Computed values

With r2SCAN meta-GGA, we obtain for TiNi in Pmma, No. 51 (in the TiPd lattice) a lowest optical phonon at the zone centre (negative if imaginary) of 99.02 cm⁻¹.